Computed values

| formula | space group | functional | result |
|---|---|---|---|
| CaMg₂Ga₄ | #15 | r2SCAN | magnitude of the Mg quadrupole coupling constant 6.69 MHz; highest Mg NQR frequency 2.00 MHz |
| Ag₆AsPS₈ | #6 | PBEsol | E_f -0.14 eV/atom |